r2SCAN+rVV10 run on Ba₂CaGa₂As₄ in C2/m, no. 12 finished: calculated least direct gap = 0.28 eV
hybrid DFT (HSE06) run on Ag₂In₂Te₃S in C2, no. 5 finished: calculated least direct gap = 1.06 eV